Calculated properties

compound  space group  theory  result
β-ZrSi  Cmcm, No. 63  DFT-PBEsol  volume of the conventional unit cell 137.9 Å³; number of atoms in the cell 8
CaCsP  P4/nmm, No. 129  MACE-MPA-0 (machine-learned potential)  volume of the conventional unit cell 203.9 Å³; number of formula units Z 2
Zn₃Ni₂Pd  P4/mmm, No. 123  r2SCAN+rVV10  volume of the conventional unit cell (Z = 1) 73.30 Å³
ZnBeSe₂  Pmc2₁, No. 26  DFT-PBEsol  volume of the conventional unit cell (8 atoms) 156.2 Å³; volume per atom 19.53 Å³
Rh₆MnTa  P4/mmm, No. 123  MACE-MPA-0 (machine-learned potential)  volume of the conventional unit cell (8 atoms) 116.5 Å³
Heusler LiPd2Ge  Fm-3m  DFT-PBEsol  volume of the conventional unit cell (16 atoms) 214.6 Å³; volume per atom 13.41 Å³
SnIr2O6  R-3m  r2SCAN+rVV10  volume of the conventional unit cell (hexagonal axes) 323.5 Å³; number of atoms in the cell 27
NiCoSi  F4̄3m, No. 216  MACE-MPA-0 (machine-learned potential)  volume of the conventional unit cell (Z = 4) 156.8 Å³
NbTaW2Mo4  P4/mmm  DFT-PBEsol  volume of the conventional unit cell (8 atoms) 127.0 Å³; volume per atom 15.88 Å³
SrLaAu3  Cmcm  DFT-PBEsol  volume of the conventional unit cell 516.5 Å³; number of formula units Z 4
CoPd3  I4/mmm  DFT-r2SCAN  volume of the conventional unit cell 114.5 Å³; number of atoms in the cell 8
Sn₄ZnSe₅  I4, No. 79  DFT-PBEsol  volume of the conventional unit cell (20 atoms) 503.5 Å³
Al₄Ni₃Mn  Cmmm, No. 65  DFT-r2SCAN  volume of the conventional unit cell (16 atoms) 196.6 Å³
Pb₂PdSe₂O₆Cl₂  P2₁/c, No. 14  DFT-r2SCAN  volume of the conventional unit cell 481.0 Å³; number of formula units Z 2
Zr6VSb2  P-62m  r2SCAN+rVV10  volume of the conventional unit cell (9 atoms) 194.7 Å³; volume per atom 21.64 Å³
Ti2GaN  R-3m  DFT-HSE06  volume of the conventional unit cell (hexagonal axes) 153.6 Å³; number of formula units Z 3